Computed values

Iridium-193 Mössbauer spectra of V₂CrIr₅ (Pbam) was studied in r²SCAN, where its ⟨δ⟩ relative to Ir metal equals 0.90 mm/s. Iridium-193 Mössbauer spectra of La₂MgIr₃Ge₄ (P4̄m2) was studied in r²SCAN, where its ⟨δ⟩ relative to Ir metal equals 0.31 mm/s. Iridium-193 Mössbauer spectra of Y₆Ir₂Ge (Immm) was studied in r²SCAN, where its ⟨δ⟩ relative to Ir metal equals 2.35 mm/s.